r2SCAN gives chalcopyrite silver aluminium telluride a unit cell volume (16 atoms) of 491.5 Å³.
r2SCAN predicts that Ni5SnP [P4/mmm] has a unit cell volume of 84.98 Å³ and a number of formula units Z of 1.
MACE-MPA-0+D3(BJ) (machine-learned potential) predicts that monoclinic LiNCO [No. 8] has a unit cell volume (8 atoms) of 91.90 Å³.
r2SCAN predicts that trigonal Pr2H2SeS [No. 164] has a unit cell volume (Z = 1) of 109.6 Å³.
PBEsol gives rhombohedral ScZr2Rh4Zn [No. 166] a unit cell volume (hexagonal axes, Z = 3) of 384.0 Å³ and a volume per atom of 16.00 Å³.
PET-OMAD-S (machine-learned potential) predicts that orthorhombic Ga3BNP3 [No. 38] has a unit cell volume of 247.3 Å³, a number of atoms in the cell of 16 and a volume per atom of 15.46 Å³.
HSE06 gives beta-Cr2N [P-31m] a unit cell volume of 83.02 Å³ and a number of formula units Z of 3.
r²SCAN+rVV10 gives cubic TiNi2Al [No. 225] a unit cell volume (16 atoms) of 198.4 Å³.
HSE06 gives cubic Rb3Bi [Fm-3m] a unit cell volume of 739.9 Å³ and a number of atoms in the cell of 16.
MEAM (force field) gives orthorhombic CrNi5 [No. 38] a unit cell volume (Z = 2) of 133.0 Å³.
PET-OMAD-S (machine-learned potential) predicts that orthorhombic MgZnZr2Bi2 [No. 74] has a unit cell volume of 556.6 Å³, a number of atoms in the cell of 24 and a volume per atom of 23.19 Å³.
r²SCAN+U gives trigonal NaAgPuBr6 [No. 163] a unit cell volume (Z = 2) of 561.6 Å³ and a volume per atom of 31.20 Å³.